DFT results

Q: What does DFT-LDA give for B4C (boron carbide) (Cm) (remark: in the model cell's axes, which needn't be the real crystal's)?
A: The stiffness matrix element C11 is 516 GPa, the stiffness matrix element C12 is 112 GPa, the stiffness matrix element C13 is 105 GPa, the stiffness matrix element C33 is 578 GPa, the stiffness matrix element C44 is 206 GPa and the stiffness matrix element C66 is 190 GPa.